First-principles data

Within PBEsol, HfVW2 in F-43m is found to have a conventional cell volume (16 atoms) of 256.5 Å³.
FeBiBa2S5 in Pnma was studied in B3LYP, where its volume of the unit cell equals 1049 Å³ and its number of formula units Z equals 4.
Within PBEsol, AlCu9NiCo in P3m1 is found to have a unit-cell volume of 137.5 Å³, a number of atoms in the cell of 12 and a volume per atom of 11.46 Å³.
Within r²SCAN+rVV10, Ce2KSe4 in Imma is found to have a unit cell volume (28 atoms) of 926.5 Å³.
Within PET-OMAD-S (machine-learned potential), PbTa3 in P4/mmm is found to have a unit cell volume of 76.26 Å³ and a number of atoms in the cell of 4.
Rh2WMg in Cmmm was studied in PBEsol, where its volume of the conventional unit cell equals 117.0 Å³ and its number of formula units Z equals 2.
WFe3Co8Ga4 in P4/mmm was studied in r2SCAN, where its volume of the unit cell equals 189.9 Å³ and its number of atoms in the cell equals 16.
Within PBEsol, HfTi3Si2C6 in P3m1 is found to have a volume of the unit cell of 149.1 Å³ and a number of formula units Z of 1.
Within r²SCAN+rVV10, Co2BaN2 in I4/mcm is found to have a unit cell volume of 323.4 Å³ and a number of formula units Z of 4.
Al7O2F17 in Cc was studied in r2SCAN, where its unit-cell volume (104 atoms) equals 1091 Å³ and its volume per atom equals 10.49 Å³.
Within HSE06, Cs2RuO2Cl4 in I4/mmm is found to have a cell volume of 553.2 Å³ and a number of formula units Z of 2.
Within PBEsol, CuPtCo in P3m1 is found to have a unit cell volume (3 atoms) of 37.80 Å³.
Within r²SCAN+rVV10, WZnS4 in P2/c is found to have a volume of the conventional unit cell (12 atoms) of 246.8 Å³ and a volume per atom of 20.56 Å³.
Within r2SCAN, ordered Ba0.5Ca0.5AuAg in P-3m1 is found to have a volume of the conventional unit cell (6 atoms) of 154.3 Å³.
Hg2As3I in C2/c was studied in PET-MAD-S 1.6 (machine-learned potential), where its cell volume (Z = 4) equals 658.8 Å³.
Sc5C2 in P63/mmc was studied in r2SCAN, where its unit cell volume equals 262.6 Å³ and its number of atoms in the cell equals 14.
Within r²SCAN+rVV10, WHf3N4 in Cmmm is found to have a unit-cell volume (16 atoms) of 177.2 Å³.
Within LDA, AuV4 in I4/m is found to have a unit cell volume of 133.4 Å³ and a number of atoms in the cell of 10.
rock-salt VN in Fm-3m was studied in SCAN, where its conventional cell volume equals 68.74 Å³, its number of formula units Z equals 4 and its volume per atom equals 8.593 Å³.
Within MS1, In4BP5 in R3m is found to have a volume of the conventional unit cell (hexagonal axes, 30 atoms) of 695.9 Å³.
Pd7CoSi2 in I4/mmm was studied in MACE-MPA-0 (machine-learned potential), where its unit cell volume (Z = 2) equals 304.3 Å³ and its volume per atom equals 15.22 Å³.
Within PBE+D3(BJ), ordered BeI1.25Br0.75 in P1 is found to have a conventional cell volume of 373.6 Å³ and a number of atoms in the cell of 12.
Sc2Y3AlN6 in Cmmm was studied in r2SCAN, where its unit-cell volume equals 304.5 Å³ and its number of formula units Z equals 2.
TiB3 in C2/m was studied in HSE03+SOC, where its volume of the unit cell (16 atoms) equals 134.4 Å³.
rock-salt TiN in Fm-3m was studied in r2SCAN, where its conventional cell volume equals 76.24 Å³ and its number of atoms in the cell equals 8.
Within PBEsol, TaAl in P4/mmm is found to have a cell volume V (2 atoms) of 32.84 Å³ and a volume per atom of 16.42 Å³.
Within r²SCAN+SOC, AuAgS2 in C2/m is found to have a unit cell volume of 169.2 Å³ and a number of atoms in the cell of 8.
Sc2GeO2 in I4/mmm was studied in r2SCAN, where its unit cell volume (10 atoms) equals 158.3 Å³ and its volume per atom equals 15.83 Å³.
GaBiO3 in P4mm was studied in r2SCAN, where its conventional cell volume equals 64.35 Å³ and its number of formula units Z equals 1.
V2MnO6 in I-42d was studied in r²SCAN+U, where its unit-cell volume (Z = 4) equals 839.5 Å³ and its volume per atom equals 23.32 Å³.
Within PBE+U, PbZnS2 in P3m1 is found to have a volume of the unit cell of 105.6 Å³ and a number of atoms in the cell of 4.
Within r2SCAN, La2CaB10O19 in C2 is found to have a unit cell volume (Z = 2) of 661.8 Å³ and a volume per atom of 10.34 Å³.